compound, symmetry, method, result
ordered PbTi₀.₅Zr₀.₅O₃, "P4/mmm, No. 123", r²SCAN, cell volume V 133.0 Å³; number of atoms in the cell 10
CaAg₂La, "Immm, No. 71", HSE06, volume of the unit cell 216.3 Å³; number of formula units Z 2; volume per atom 27.04 Å³
Pt₄Ni₂Si₃, "Amm2, No. 38", PBE, volume of the unit cell (18 atoms) 245.4 Å³
zirconium triselenide, "P2₁/m, No. 11", revTPSS, unit cell volume (Z = 2) 196.9 Å³
NaTiSSe, "Pmm2, No. 25", LDA, volume of the conventional unit cell (Z = 1) 98.67 Å³
CrTi₂₃O₄₈, "P1, No. 1", r²SCAN+U, volume of the conventional unit cell 857.5 Å³; number of atoms in the cell 72
bcc copper, -, HSE06, volume of the unit cell (2 atoms) 23.99 Å³; volume per atom 12.00 Å³
rock-salt lead(II) selenide, -, PBEsol, volume of the unit cell (8 atoms) 226.8 Å³
Pd₆PbSb, "P4/mmm, No. 123", PBEsol, unit-cell volume (8 atoms) 129.2 Å³
chalcopyrite zinc silicon arsenide, -, PET-MAD-S 1.6 (machine-learned potential), volume of the unit cell 344.2 Å³; number of atoms in the cell 16; volume per atom 21.52 Å³
ordered AgSn₁.₅Si₀.₅As₃, "P1, No. 1", MACE-MPA-0 (machine-learned potential), unit cell volume (12 atoms) 323.0 Å³
TlSbSeS, "P2₁/m, No. 11", vdW-DF-cx, unit cell volume 214.6 Å³; number of atoms in the cell 8; volume per atom 26.82 Å³
KAlVBr6, P-31c, r²SCAN+U+rVV10, conventional cell volume (18 atoms) 544.7 Å³
RaBaCu₄As₄, "Cmmm, No. 65", r²SCAN, volume of the unit cell (Z = 2) 429.2 Å³
AgPbCl3, Pm, PBEsol, conventional cell volume (5 atoms) 159.3 Å³
Ag₂MgSiS₄, "Pmn2₁, No. 31", r²SCAN, cell volume 345.8 Å³; number of atoms in the cell 16; volume per atom 21.61 Å³
CaLaPdZn, "Amm2, No. 38", MACE-MPA-0 (machine-learned potential), unit-cell volume 207.6 Å³; number of formula units Z 2
zinc monoarsenide, "Pbca, No. 61", r²SCAN, unit cell volume (Z = 8) 310.9 Å³
Nb₆C₅N, "P-31m, No. 162", r²SCAN, unit cell volume (12 atoms) 133.3 Å³
TaNb₃Co₈Ga₄, "Pm-3m, No. 221", MACE-MPA-0 (machine-learned potential), unit cell volume 209.0 Å³; number of formula units Z 1
V₃B₄, "Immm, No. 71", r²SCAN, unit-cell volume 118.7 Å³; number of atoms in the cell 14
PuReB₂, "Pnma, No. 62", r²SCAN, unit cell volume 203.4 Å³; number of formula units Z 4; volume per atom 12.71 Å³
SnSTe, "R-3m, No. 166", SCAN+rVV10, "conventional cell volume (hexagonal axes, Z = 6) 495.6 Å³; volume per atom 27.54 Å³"
TaTi₃C₂, "Pm, No. 6", PBEsol, volume of the unit cell 78.20 Å³; number of atoms in the cell 6; volume per atom 13.03 Å³
B₅N₂P₂As, "R3m, No. 160", LDA, "volume of the conventional unit cell (hexagonal axes, 30 atoms) 283.3 Å³"
LaAlSi, "I4₁md, No. 109", PBEsol, unit cell volume 266.5 Å³; number of formula units Z 4
GeSiCSn, "Pmm2, No. 25", r²SCAN, unit cell volume 147.2 Å³; number of atoms in the cell 8
La₃MgBi₅, "P6₃/mcm, No. 193", r²SCAN+rVV10, unit cell volume (18 atoms) 544.3 Å³; volume per atom 30.24 Å³
PtZn₃, "P4/mmm, No. 123", HSE06, cell volume V 59.28 Å³; number of atoms in the cell 4; volume per atom 14.82 Å³
CdHgO₂, "P6₃/mmc, No. 194", PBEsol+U, volume of the unit cell 130.0 Å³; number of formula units Z 2
Ba₃CaRu₂O₉, "P6₃/mmc, No. 194", r²SCAN, unit cell volume 440.7 Å³; number of formula units Z 2
CdZn₄S₅, "Cmc2₁, No. 36", r²SCAN, conventional cell volume 825.2 Å³; number of formula units Z 4